Calculated properties

Formula	Space group	Theory	Remark	Result
GaCuCl4	P-42c	r2SCAN	-	energy above hull 0.0 meV/atom; cohesive energy 3.10 eV/atom; density 3.05 g/cm³
NiMnSrAs2	I-4m2	PBEsol	-	net magnetic moment 0.58 μB/atom
cation-ordered rock-salt NbLi3O4	-	HSE06	-	bulk modulus 104 GPa
Ti2NbZn6	P6/mmm	r2SCAN	-	resistivity times mean free path along worst axis 35.3 ×10⁻¹⁶ Ω m²
Sr2Pt7In12	P-6	r2SCAN	-	volume 21.7 Å³/atom
Rb3Hg2Br7	Cmmm	r2SCAN+rVV10	-	formation energy -1.24 eV/atom
SrBi6O20P4	P-1	r2SCAN	-	mean Bader charge (Sr) 1.68 e; mean Bader charge (Bi) 2.06 e; mean Bader charge (P) 3.86 e; mean Bader charge (O) -1.47 e
BiAgGeTe3	Imm2	r2SCAN+rVV10	-	mean Bader basin volume (Ag) 21.3 Å³; mean Bader basin volume (Bi) 26.1 Å³; mean Bader basin volume (Ge) 20.6 Å³; mean Bader basin volume (Te) 33.8 Å³
C18H18GeSn	P-1	r2SCAN+rVV10	-	volume 10.7 Å³/atom
CrBr2·2H2O	C2/m	r2SCAN+U+rVV10 shifted to the HSE06 gap	-	refractive index at 589 nm (along b) 1.72; refractive index at 589 nm (at 42° from a) 1.81; refractive index at 589 nm (at 47° from c) 1.87
Fe2BP3O12	P63/m	r2SCAN+D3	D3 may have made this false; in its own antiferromagnetic order	net magnetic moment 0.00 μB/atom
WNi3	Pm-3m	revTPSS	-	net magnetic moment 0.46 μB/atom